Calculated properties

When Ca4F7 [Immm, No. 71] is calculated with the Bethe-Salpeter equation (on r2SCAN's bands), the S1 exciton binding energy (BSE) is 0.887 eV, the first bright exciton energy above S1 is 0.000 meV, the E(first non-dark singlet) − E(S1) is 0.000 meV, the total oscillator strength of the lowest bright exciton is 1.53 per nm³, the f_osc (first bright exciton, optimal polarization) is 4.6 per nm³ and the ΔEST is 1620.8 meV.